DFT results

formula  symmetry  functional  result  measured
Ba1 Se2 Tl2  R3̄m  r2SCAN+rVV10  ΔE_hull 7 meV/atom; cohesive energy Ec 3.68 eV/atom; ρ 7.02 g/cc; ΔEf with SOC -1.170 eV/atom  -
Bi2 Ca2 Mg1  Cmc2₁  r2SCAN+rVV10  ΔE_hull 0.0 meV/atom; cohesive energy Ec 3.17 eV/atom; ρ 5.60 g/cc; ΔEf with SOC -0.873 eV/atom  -
chalcopyrite CuInS₂  -  r2SCAN meta-GGA  ΔE_hull 0.0 meV/atom; cohesive energy Ec 3.69 eV/atom; ρ 4.75 g/cc  density 4.75 g/cm³ (chalcopyrite)
Ba2CuF6  C2/m  r2SCAN+U  ΔE_hull 18 meV/atom; ρ 5.74 g/cc  -
As1 Fe1 Ni2 O6  R3  r2SCAN+U  ΔE_hull 53 meV/atom; ρ 5.88 g/cc  -
Cu3 H2 Mo2 O10  P1̄  r2SCAN meta-GGA  ΔE_hull 0.0 meV/atom; cohesive energy Ec 4.74 eV/atom; ρ 4.36 g/cc  Cu3 H2 Mo2 O10 (lindgrenite, P21/c): density 4.31 g/cm³ (single crystal, calculated from unit cell, X-ray)
TlBi5S8  Cm  r2SCAN+rVV10  ΔE_hull 62 meV/atom; cohesive energy Ec 3.24 eV/atom; ρ 6.19 g/cc; ΔEf with SOC -0.275 eV/atom  -
Li2La3CmSb2O12  P1  r2SCAN meta-GGA  ΔE_hull 3 meV/atom; cohesive energy Ec 5.73 eV/atom; ρ 7.23 g/cc; total moment μ_tot 7 μB per formula unit; ΔEf with SOC -2.824 eV/atom  -
Cl4 K2 V1  I4/mmm  r2SCAN+U+rVV10  ΔE_hull 24 meV/atom; ρ 2.43 g/cc  -
Cs1 Li1 Pa1 Te3  P2₁/m  r2SCAN+rVV10  ΔE_hull 5 meV/atom; cohesive energy Ec 4.02 eV/atom; ρ 5.42 g/cc; ΔEf with SOC -1.217 eV/atom  -
Ba1 F8 Li2 Pa1  I4̄  r2SCAN meta-GGA  ΔE_hull 24 meV/atom; cohesive energy Ec 5.39 eV/atom; ρ 5.18 g/cc; ΔEf with SOC -3.835 eV/atom  -
Bi1 Nb1 O6 Ra2  R3̄  r2SCAN meta-GGA  ΔE_hull 0.0 meV/atom; cohesive energy Ec 5.51 eV/atom; ρ 8.65 g/cc; ΔEf with SOC -2.585 eV/atom  -